Compound & Space group & Theory & Remark & Result \\
\hline
NiMnNbTi & F-43m, cubic & r2SCAN & - & total spin moment 0.00 μB per formula unit \\
Sr2GeTcO6 & P4/mcc & r2SCAN+rVV10 & - & total spin moment 0.00 μB/formula unit \\
RbCrS2 & C2/c & r2SCAN & - & net magnetic moment 0.00 μB per formula unit \\
K2ZrB2O6 & R-3m, rhombohedral & HSE06 & - & net moment per formula unit 0.00 μB \\
Sc6SbS5 & C2/m & r2SCAN & - & total magnetic moment per formula unit 0.00 Bohr magnetons \\
Pb2MgTeO6 & Fm-3m & HSE06 & - & magnetic moment 0.00 μB/formula unit \\
Mn4Ge & I4/m, tetragonal & r2SCAN & - & total magnetization 0.00 μB per formula unit \\
LaCF & C2/m & rev-vdW-DF2 & - & total magnetic moment per formula unit 0.00 μB \\
Ga9Co3Gd2 & Cmcm, orthorhombic & PBE+U & - & total magnetic moment per formula unit 0.00 μB \\
Np3PaTl4O12 & R-3, rhombohedral & r2SCAN+U & - & net magnetic moment 6.0 μB per formula unit \\
LiCo3Ge2O8 & C2/c & r2SCAN+U & - & total magnetization 0.00 μB per formula unit \\
GaSrGe & P6_3/mmc, hexagonal & r2SCAN & - & magnetic moment 0.00 μB per formula unit \\
Zn3AgSc4 & R-3m, rhombohedral & r2SCAN & - & magnetic moment 0.00 μB/formula unit \\
SbAs & R3m & r2SCAN+D4 & - & net magnetic moment 0.00 μB/formula unit \\
USb2 & Pnma, orthorhombic & PBEsol+SOC & another spin order may be lower & total magnetic moment 1.73 μB per formula unit \\
CuHg2InS4 & I-42m & r2SCAN & - & magnetic moment per formula unit 0.00 μB \\
GaB2N3 & Cmc2_1, orthorhombic & HSE06 & - & net moment per formula unit 0.00 μB \\
Cr3Te4 & C2/m & r2SCAN & - & magnetic moment per formula unit 10.00 μB \\
Pb3Zr12O10 & Fm-3m & r2SCAN & - & net moment 0.00 μB/formula unit \\
SnZnMo4Ti2C4 & P-6m2, hexagonal & r2SCAN & - & net magnetic moment 0.00 μB per formula unit \\
Co3CsO6 & C2/m, monoclinic & r2SCAN & other calculations of this phase find no net moment & net magnetic moment 2.0 μB/formula unit \\
Sc3SiSe2 & Immm, orthorhombic & r2SCAN+rVV10 & - & net moment per formula unit 0.00 μB \\
MoHf3Se6 & R-3, rhombohedral & HSE06 & another spin order may be lower & magnetic moment per formula unit 1.75 μB \\
BiRh2Te3 & Pm & r2SCAN & - & total magnetic moment 0.00 μB per formula unit \\